First-principles data

Calculations on tetragonal ScZr3Pd12 (space group P4/mmm) with r2SCAN yield a nearest neighbours (Zr–Pd) of 2.78 Å, a nearest neighbours (Pd–Pd) of 2.82 Å and a nearest neighbours (Sc–Pd) of 2.82 Å.
Calculations on PbFCl-type PrOCl (space group P4/nmm) with r2SCAN yield a highest phonon frequency of 557 cm-1, a highest longitudinal phonon frequency at gamma of 545 cm-1, a mean phonon frequency of 236 cm-1, a Debye temperature of the mean phonon frequency of 453 K, a widest phonon gap of 84 cm-1 and a zero point energy of 43.9 meV/atom.
With r2SCAN, we obtain for orthorhombic CaCu (space group Cmcm) a quadrupole coupling size (Cu) of 16.1 MHz and a highest NQR line (Cu) of 9.02 MHz.
With r2SCAN+rVV10, we obtain for tetragonal CuGaGeS4 (space group I-4) a shear modulus of 35 GPa and a Young's modulus of 86 GPa.
With r2SCAN+U+rVV10, we obtain for monoclinic PbFe2Cl8 (space group C2/m) a net magnetic moment of 0.00 μB per atom.
Calculations on triclinic SrZnFe(PO4)2 (space group P-1) with r2SCAN+U yield a volume of 12.0 Å³ per atom.
Calculations on monoclinic RbHgCl3 (space group C2/m) with r2SCAN+rVV10 yield an energy above hull of 43 meV/atom, a cohesive energy of 2.53 eV/atom, a density of 4.29 g/cm³ and a formation energy with spin-orbit coupling of -1.428 eV/atom.
Calculations on CsPuF5 (space group C2/c) with HSE06 yield a calculated least direct gap of 3.75 eV.